compound & space group & method & result \\
\hline
ZrTiTe4 & P2/m & r2SCAN+D4 & layer exfoliation energy 17.1 meV/Å^2; exfoliation energy excluding the vdW contribution 6.21 meV/Å^2 \\
rhombohedral Ba$_8$Rh$_3$Se & #166 & r2SCAN+rVV10 & layer exfoliation energy 33.6 meV/Å^2; layer exfoliation energy (ΔE$_{exf}$) 202 meV atom⁻¹; monolayer density of states at the Fermi level 1.23 per eV per atom; Φ$_{monolayer}$ 2.42 eV; layer height h from lowest to highest nucleus 3.37 angstrom \\
tetragonal Ba$_2$Hg & #139 & r2SCAN+rVV10 & layer exfoliation energy 40.8 meV/Å^2; exfoliation energy excluding the vdW contribution 32.88 meV/Å^2 \\
1T-PtSe$_2$ & #164 & r2SCAN+rVV10 & layer exfoliation energy 22.1 meV/Å^2; exfoliation energy excluding the vdW contribution 2.81 meV/Å^2 \\